With DFT (r2SCAN), we obtain for Ag2BiO3 in Pnn2 a volume of the conventional unit cell (Z = 4) of 365.3 Å³.
Calculations on AlZrZn2 in P4/mmm with r²SCAN+SOC yield a cell volume V (4 atoms) of 66.16 Å³.
With DFT (PBE), we obtain for BaAgAs in P63/mmc a cell volume of 170.0 Å³ and a number of atoms in the cell of 6.
Calculations on Rh3Ga in P63/mmc with r²SCAN+SOC yield a unit cell volume (8 atoms) of 110.2 Å³.